[LDA] Sc2CuGe3 [P-6m2]: unit cell volume = 97.29 Å³, number of atoms in the cell = 6
[r2SCAN] Ba2Ni2Cl [P-6m2]: unit cell volume (Z = 1) = 135.4 Å³
[r²SCAN+rVV10] Rb6MnP4 [P6_3mc]: unit cell volume (Z = 2) = 741.6 Å³
[rVV10] CsYZnSe3 [Cmcm]: unit cell volume (Z = 4) = 732.0 Å³
[r²SCAN+D3(BJ)] SnBr4 [P-43m]: unit cell volume = 182.0 Å³, number of atoms in the cell = 5
[PET-OMat-S (machine-learned potential)] ZrTiAs2 [R-3m]: unit cell volume (hexagonal axes) = 227.5 Å³, number of formula units Z = 3
[HSE06] ordered Mg0.2Zn0.8Se [I-4]: unit cell volume = 475.8 Å³, number of atoms in the cell = 20
[r2SCAN] MgRuGa [Cmcm]: unit cell volume = 188.4 Å³, number of atoms in the cell = 12, volume per atom = 15.70 Å³